Calculated properties

Crystal & Space group & Method & Result \\
\hline
HfZrPb & P4/nmm & HSE06 hybrid DFT & theoretical band-gap energy 0.00 eV \\
Rb2HfGe3O9 & P63/m & r2SCAN meta-GGA & in-plane (ab) hole effective mass 10 m_0; hole effective mass along [001] 3.2 m_0 \\
Ba2CoZnN & P4/mmm & HISS+SOC & softest optical mode frequency at q = 0 (negative if unstable) 41.54 cm^-1 \\
FeScGaAlN4 & P3m1 & r2SCAN meta-GGA & maximum local magnetic moment 3.27 μB; lowest energy among non-FM spin configurations, referenced to FM -545 meV per magnetic atom \\
La4N2S3 & C2/c & r2SCAN meta-GGA & phonon cutoff frequency 544 cm^-1; frequency of the highest longitudinal optical (LO) mode at the Γ point 542 cm^-1; phonon band centre 210 cm^-1; Debye temperature from the mean phonon frequency 402 K; width of the widest forbidden frequency range between phonon bands 27 cm^-1; E_ZPE 39.0 meV per atom \\
Cs2KGa3F12 & R-3m & r2SCAN meta-GGA & ⟨q_Bader⟩(Cs) 0.95 e; ⟨q_Bader⟩(K) 0.90 e; ⟨q_Bader⟩(Ga) 2.21 e; ⟨q_Bader⟩(F) -0.78 e \\
Ti2ZrSiGe5 & C2 & DFT (PBEsol) & formation enthalpy -0.54 eV per atom \\
Sc4Ni7Ge6 & Im-3m & r2SCAN meta-GGA & unscreened Drude plasma energy 2.34 eV; lowest plasmon energy ħω_pl 17.18 eV; localized surface plasmon resonance quality factor −ε1/ε2 at 633 nm 0.16; percentage of solar radiation absorbed by an opaque slab 43 %; visible light transmittance of a 10 nm film 27 %; avg. Im ε_inter for λ from 800 to 2500 nm 41 \\